Calculated properties

Y₆B (R3̄), NSP calculation | r2SCAN | density 4.19 g/cm³ | cohesive energy 4.37 eV/atom | states at Fermi level 1.704 per eV per atom
Sc₃SiSe₂ (Immm) | r2SCAN | density 4.33 g/cm³ | energy above competing phases -1 meV/atom | cohesive energy 5.17 eV/atom | states at Fermi level 0.32 per eV per atom